Simulation summary

When K2Zn2STeSe in Cm is calculated with DFT (PBEsol), the unit-cell volume (14 atoms) is 381.2 Å³ and the volume per atom is 27.23 Å³.
We ran DFT-LDA on Ru<sub>2</sub>Ga<sub>3</sub> intermetallic in I4/mmm and found that its cell volume V is 133.7 Å³, its number of atoms in the cell is 10 and its volume per atom is 13.37 Å³.
When CsLaTe2 in P63/mmc is calculated with DFT (PBE), the volume of the unit cell (Z = 2) is 352.4 Å³ and the volume per atom is 44.05 Å³.
We ran DFT (PBEsol) on HgBe<sub>3</sub>S<sub>2</sub>Se<sub>2</sub> in Cmm2 and found that its unit cell volume is 288.9 Å³, its number of formula units Z is 2 and its volume per atom is 18.06 Å³.
We ran MACE-MPA-0 (machine-learned potential) on ScV<sub>3</sub>As<sub>5</sub> (scandium vanadium arsenide) in P-62m and found that its unit-cell volume is 227.5 Å³, its number of atoms in the cell is 9 and its volume per atom is 25.28 Å³.
We ran DFT (PBE) on the lead hafnium ruthenium oxide Pb2HfRuO6 in No. 99 and found that its unit cell volume (Z = 1) is 136.3 Å³ and its volume per atom is 13.63 Å³.
We ran DFT (PBEsol) on Bi<sub>3</sub>NbO<sub>7</sub> (bismuth niobium oxide) in C222<sub>1</sub> and found that its volume of the conventional unit cell (44 atoms) is 646.3 Å³.
We ran PBE+U on Rb<sub>2</sub>Ni<sub>3</sub>TiF<sub>12</sub> (rubidium nickel titanium fluoride) in R-3m and found that its volume of the conventional unit cell (hexagonal axes, 54 atoms) is 859.1 Å³.
We ran r2SCAN meta-GGA on NaCe<sub>3</sub>S<sub>6</sub> (sodium cerium sulfide) in Cmc2<sub>1</sub> and found that its unit-cell volume is 982.4 Å³ and its number of formula units Z is 4.
We ran rev-vdW-DF2 on Sb<sub>4</sub>Te<sub>3</sub> in R-3m and found that its volume of the conventional unit cell (hexagonal axes, Z = 6) is 1353 Å³.
We ran BLYP on HfAu<sub>2</sub> intermetallic in I4/mmm and found that its cell volume V is 118.9 Å³ and its number of atoms in the cell is 6.
When GdKSe<sub>2</sub> (gadolinium potassium selenide) in R-3m is calculated with r2SCAN meta-GGA, the unit cell volume (hexagonal axes) is 355.9 Å³ and the number of atoms in the cell is 12.
When InAlB2P4 in Pm is calculated with PET-OMat-S (machine-learned potential), the volume of the conventional unit cell is 137.4 Å³ and the number of formula units Z is 1.
When Mg<sub>2</sub>NbN<sub>3</sub> (magnesium niobium nitride) in Cmc2<sub>1</sub> is calculated with r2SCAN meta-GGA, the unit cell volume is 315.6 Å³, the number of atoms in the cell is 24 and the volume per atom is 13.15 Å³.
We ran PET-OMat-S (machine-learned potential) on TiTaAl<sub>6</sub> intermetallic in C2/m and found that its volume of the unit cell is 254.6 Å³ and its number of formula units Z is 2.
When potassium lanthanum fluoride (KLaF<sub>4</sub>) in Pnma is calculated with r2SCAN0, the unit cell volume is 375.1 Å³ and the number of atoms in the cell is 24.
We ran r2SCAN meta-GGA on Ga8Si in Cmce and found that its unit cell volume (Z = 8) is 1367 Å³.
We ran AM05 on Mn<sub>2</sub>FeAl intermetallic in P4/mmm and found that its cell volume (4 atoms) is 46.11 Å³.
When SrRh<sub>2</sub>Si<sub>2</sub> (strontium rhodium silicide) in I4/mmm is calculated with HSE06 hybrid DFT, the unit cell volume (Z = 2) is 178.1 Å³.
We ran r2SCAN meta-GGA on SnCd<sub>4</sub>Se<sub>2</sub>Te<sub>3</sub> in R3m and found that its volume of the unit cell (hexagonal axes, Z = 3) is 799.8 Å³ and its volume per atom is 26.66 Å³.
We ran r2SCAN meta-GGA on NiAlSi in R-3m and found that its unit cell volume (hexagonal axes, 18 atoms) is 248.0 Å³.
When Ca<sub>3</sub>Bi<sub>3</sub>As<sub>2</sub>PSeS<sub>2</sub> in P1 is calculated with DFT (PBEsol), the unit cell volume is 301.6 Å³, the number of atoms in the cell is 12 and the volume per atom is 25.13 Å³.
We ran HSE06+D3 on SnS<sub>2</sub>Br<sub>2</sub> in P2<sub>1</sub>/c and found that its unit-cell volume (10 atoms) is 253.8 Å³.
We ran DFT (PBEsol) on ScGaAl2N4 in P3m1 and found that its volume of the conventional unit cell is 92.75 Å³, its number of atoms in the cell is 8 and its volume per atom is 11.59 Å³.